With PET-MAD-S 1.6 (machine-learned potential), we obtain for Nb$_2$MoHfGe$_2$ (I4mm, no. 107) (remark: doubtful: the cell is unstable against strain in DFT) a c$_{11}$ of 155.7 GPa, a c$_{12}$ of 198.2 GPa, a c$_{13}$ of 104.0 GPa, a c$_{33}$ of 329.3 GPa and a c$_{44}$ of 54.07 GPa.
Calculations on CsNbO3 (R3m) with MACE-MPA-0 (machine-learned potential) (remark: doubtful: the cell is unstable against strain in DFT) yield a c$_{11}$ of 125.2 GPa, a c$_{12}$ of 41.34 GPa, a c$_{13}$ of 10.81 GPa, a c$_{33}$ of 146.4 GPa and a c$_{44}$ of 6.68 GPa.
Calculations on AgPdSb$_4$ (P4/mmm, no. 123) with SevenNet-l3i5 (machine-learned potential) yield a c$_{11}$ of 45.04 GPa, a c$_{12}$ of 66.92 GPa, a c$_{13}$ of 45.03 GPa, a c$_{33}$ of 46.58 GPa and a c$_{44}$ of -33.19 GPa.
Calculations on LuMo2Si2 (I4/mmm) with PET-OMat-S (machine-learned potential) yield a c$_{11}$ of 136.9 GPa, a c$_{12}$ of 183.4 GPa, a c$_{13}$ of 117.0 GPa, a c$_{33}$ of 284.8 GPa and a c$_{44}$ of 35.81 GPa.